DFT results

compound & symmetry & method & result \\
\hline
NaAgCdPbO$_4$ & #82 & HSEsol & cell volume 261.1 Å³; number of atoms in the cell 16 \\
CsAgF$_4$ & #189 & r²SCAN & cell volume 341.8 Å³; number of formula units Z 3 \\
Sc$_2$IrCoGa$_4$ & #38 & SG4 & cell volume (Z = 2) 253.0 Å³ \\
TaWC$_2$ & #166 & PET-OMAD-S (machine-learned potential) & cell volume (hexagonal axes) 127.1 Å³; number of atoms in the cell 12 \\
CaRh$_2$P$_2$ & #139 & r²SCAN & cell volume 155.6 Å³; number of formula units Z 2 \\
SrPtSb & #194 & PBEsol & cell volume (6 atoms) 157.8 Å³; volume per atom 26.30 Å³ \\
Ag & #225 & SCAN & cell volume 67.94 Å³; number of atoms in the cell 4 \\
CsAg$_2$AuS$_2$ & #15 & PBEsol & cell volume 710.6 Å³; number of atoms in the cell 24; volume per atom 29.61 Å³ \\
Ga4AsSb3 & Amm2 & r²SCAN & cell volume (16 atoms) 437.4 Å³ \\
InB3O6 & C2 & r²SCAN & cell volume 240.0 Å³; number of atoms in the cell 20; volume per atom 12.00 Å³ \\
MgAl & #12 & PET-OMat-S (machine-learned potential) & cell volume 155.0 Å³; number of atoms in the cell 8 \\
Cr4ZnC2As & P-6m2 & r²SCAN & cell volume 96.32 Å³; number of formula units Z 1 \\
CsHf2Se6 & Immm & HSE06 & cell volume 477.7 Å³; number of formula units Z 2 \\
Zn$_2$InSc$_3$O$_8$ & #166 & PBEsol & cell volume (hexagonal axes) 502.5 Å³; number of formula units Z 3 \\
MnTiI5 & P-1 & r²SCAN+U+rVV10 & cell volume (Z = 2) 495.7 Å³ \\
Cu$_3$Ag & #139 & r²SCAN+rVV10 & cell volume (8 atoms) 102.0 Å³; volume per atom 12.75 Å³ \\